Simulation summary

r2SCAN run on La2Pt3InGa4 (P-4m2) finished: interband imaginary permittivity ε″ at 0.5 eV = 63, interband imaginary permittivity ε″ at 0.75 eV = 38, interband imaginary permittivity ε″ at 1 eV = 27, interband imaginary permittivity ε″ at 1.25 eV = 23, interband imaginary permittivity ε″ at 1.5 eV = 23, interband imaginary permittivity ε″ at 2 eV = 15
r2SCAN run on RhPt2Ge4 (C2/m) finished: interband imaginary permittivity ε″ at 3 eV = 15, interband imaginary permittivity ε″ at 5 eV = 12
r2SCAN run on LaFe2GeSi (I4mm) finished: interband imaginary permittivity ε″ at 0.5 eV = 38, interband imaginary permittivity ε″ at 0.75 eV = 29, interband imaginary permittivity ε″ at 1 eV = 25, interband imaginary permittivity ε″ at 1.25 eV = 23, interband imaginary permittivity ε″ at 1.5 eV = 21, interband imaginary permittivity ε″ at 2 eV = 15
r2SCAN run on Sc8P3OS4 (R-3m) finished: interband imaginary permittivity ε″ at 0.5 eV = 33, interband imaginary permittivity ε″ at 0.75 eV = 11, interband imaginary permittivity ε″ at 1 eV = 8.2, interband imaginary permittivity ε″ at 1.25 eV = 6.3, interband imaginary permittivity ε″ at 1.5 eV = 4.2, interband imaginary permittivity ε″ at 2 eV = 2.9
r2SCAN run on La3Ni2Au4 (C2/m) finished: interband imaginary permittivity ε″ at 0.5 eV = 54, interband imaginary permittivity ε″ at 0.75 eV = 40, interband imaginary permittivity ε″ at 1 eV = 29, interband imaginary permittivity ε″ at 1.25 eV = 25, interband imaginary permittivity ε″ at 1.5 eV = 22, interband imaginary permittivity ε″ at 2 eV = 15
r2SCAN run on TiPd4Zn3 (Pmma) finished: interband imaginary permittivity ε″ at 3 eV = 15, interband imaginary permittivity ε″ at 5 eV = 6.6
r2SCAN run on Sc3Pt5 (Cmmm) finished: interband imaginary permittivity ε″ at 0.5 eV = 75, interband imaginary permittivity ε″ at 0.75 eV = 43, interband imaginary permittivity ε″ at 1 eV = 34, interband imaginary permittivity ε″ at 1.25 eV = 33, interband imaginary permittivity ε″ at 1.5 eV = 26, interband imaginary permittivity ε″ at 2 eV = 19
r2SCAN run on La2PdSi3 (P6/mmm) finished: interband imaginary permittivity ε″ at 0.5 eV = 18, interband imaginary permittivity ε″ at 0.75 eV = 18, interband imaginary permittivity ε″ at 1 eV = 19, interband imaginary permittivity ε″ at 1.25 eV = 19, interband imaginary permittivity ε″ at 1.5 eV = 21, interband imaginary permittivity ε″ at 2 eV = 18
r2SCAN run on Sc2Cu5Zn12 (R-3m) finished: interband imaginary permittivity ε″ at 3 eV = 15, interband imaginary permittivity ε″ at 5 eV = 5.7
r2SCAN+rVV10 run on Au2P2Se6 (C2/m) finished: interband imaginary permittivity ε″ at 0.5 eV = 30, interband imaginary permittivity ε″ at 0.75 eV = 9.5, interband imaginary permittivity ε″ at 1 eV = 3.9, interband imaginary permittivity ε″ at 1.25 eV = 3.7, interband imaginary permittivity ε″ at 1.5 eV = 4.9, interband imaginary permittivity ε″ at 2 eV = 4.3
r2SCAN run on LaPtCuIn5 (Imm2) finished: interband imaginary permittivity ε″ at 3 eV = 15, interband imaginary permittivity ε″ at 5 eV = 6.2
r2SCAN run on Zr3Rh2Ag (P4/mmm) finished: interband imaginary permittivity ε″ at 0.5 eV = 82, interband imaginary permittivity ε″ at 0.75 eV = 75, interband imaginary permittivity ε″ at 1 eV = 42, interband imaginary permittivity ε″ at 1.25 eV = 25, interband imaginary permittivity ε″ at 1.5 eV = 20, interband imaginary permittivity ε″ at 2 eV = 9.0
r2SCAN run on VZnGa (P4/nmm) finished: interband imaginary permittivity ε″ at 3 eV = 26, interband imaginary permittivity ε″ at 5 eV = 9.2
r2SCAN run on TiP-type HfAs finished: interband imaginary permittivity ε″ at 0.5 eV = 48, interband imaginary permittivity ε″ at 0.75 eV = 40, interband imaginary permittivity ε″ at 1 eV = 34, interband imaginary permittivity ε″ at 1.25 eV = 32, interband imaginary permittivity ε″ at 1.5 eV = 30, interband imaginary permittivity ε″ at 2 eV = 17
r2SCAN run on La4NiPd3 (Pmm2) finished: interband imaginary permittivity ε″ at 3 eV = 12, interband imaginary permittivity ε″ at 5 eV = 7.3
r2SCAN run on Bi2AuO5 (P4/ncc) finished: interband imaginary permittivity ε″ at 0.5 eV = 9.0, interband imaginary permittivity ε″ at 0.75 eV = 6.8, interband imaginary permittivity ε″ at 1 eV = 5.4, interband imaginary permittivity ε″ at 1.25 eV = 3.2, interband imaginary permittivity ε″ at 1.5 eV = 4.8, interband imaginary permittivity ε″ at 2 eV = 2.8